First-principles data

Compound & Space group & Method & Optical reflectivity R at 450 nm [%] & Optical reflectivity R at 550 nm [%] & Optical reflectivity R at 633 nm [%] & Optical reflectivity R at 650 nm [%] \\
\hline
TaV2Ru & F-43m, No. 216 & r2SCAN & 58 & 61 & 67 & 67 \\
dicalcium nitride (Ca2N) & R-3m, No. 166 & r2SCAN+rVV10 & 20 & 21 & 17 & 16 \\
Ga2AlSn & R-3m, No. 166 & r2SCAN & 85 & 85 & 85 & 86 \\
UCoAl4 & P-62m, No. 189 & r2SCAN & 52 & 56 & 59 & 59 \\
BaPdGa & C2/m, No. 12 & r2SCAN & 43 & 58 & 65 & 65 \\
MgRh2Bi & I4/mmm & r2SCAN & 56 & 53 & 57 & 57 \\
Ba2Pd5Sb4 & Fmmm, No. 69 & r2SCAN+rVV10 & 36 & 45 & 44 & 44 \\
Pd5GeSb & P4/mmm, No. 123 & r2SCAN & 54 & 54 & 57 & 59 \\
Pd6AlTe & P4/mmm, No. 123 & r2SCAN & 61 & 62 & 63 & 63 \\
Rb3Y2HfS6 & C2/m, No. 12 & r2SCAN+rVV10 & 16 & 14 & 14 & 14 \\
Y2CuZn7 & P-4m2 & r2SCAN & 38 & 62 & 76 & 77 \\
BaGa2Si2 & Cmcm, No. 63 & r2SCAN & 57 & 56 & 50 & 49 \\
Sr2PdZn3Ge4 & P-4m2 & r2SCAN & 51 & 45 & 48 & 51 \\
Sc5Al2Sb & I4/mcm, No. 140 & r2SCAN & 42 & 47 & 52 & 53 \\
Sc5Mg2Ir2In & P4/mbm, No. 127 & r2SCAN & 46 & 49 & 50 & 50 \\
La2MgPd3Zn4 & P-4m2 & r2SCAN & 49 & 59 & 64 & 66 \\
La3Ru2Ga4 & C2/m, No. 12 & r2SCAN & 51 & 51 & 53 & 53 \\
La3ScSn2 & Immm, No. 71 & r2SCAN & 43 & 45 & 50 & 50 \\
Sc5Se7 & C2/m, No. 12 & r2SCAN & 37 & 31 & 27 & 26 \\
InAs3 & R-3m, No. 166 & r2SCAN & 49 & 49 & 52 & 52 \\
SrRhGa & Pnma, No. 62 & r2SCAN & 48 & 53 & 56 & 56 \\
RbAu2In2 & C2/m & r2SCAN & 52 & 53 & 60 & 63 \\
Ag5ZnGa2 & Pbam, No. 55 & r2SCAN & 65 & 83 & 88 & 89 \\
SrIn4 & I4/mmm & r2SCAN & 69 & 60 & 59 & 59 \\
La2RhGe3 & Fmmm & r2SCAN & 45 & 48 & 49 & 49 \\
Sc2CBi & P63/mmc & r2SCAN & 48 & 50 & 49 & 49 \\
Ti2CoNi & P4/mmm, No. 123 & r2SCAN & 51 & 42 & 44 & 44 \\
Ba2In6Ge3 & P-62m, No. 189 & r2SCAN & 63 & 59 & 63 & 63 \\
Ca2PdPt & Fm-3m, No. 225 & r2SCAN & 56 & 69 & 73 & 74 \\
TiCu2Au & F-43m & r2SCAN & 49 & 43 & 51 & 53 \\
Sc12NbC7 & R-3, No. 148 & r2SCAN & 33 & 42 & 42 & 43 \\
Co3Al9Si & P63/mmc & r2SCAN & 56 & 60 & 60 & 60 \\